Calculated properties

1. RbAgPuSeS2 (P21/m, no. 11): r2SCAN+rVV10 current spin polarisation P 28 %
2. CsCuUS4 (P21/m): r2SCAN+rVV10 current spin polarisation P -43 %
3. Ca4GeBr5 (C2/m, no. 12): r2SCAN+rVV10 current spin polarisation P 4 %
4. Cs3U3NpS8 (R-3m): r2SCAN+rVV10 current spin polarisation P 100 %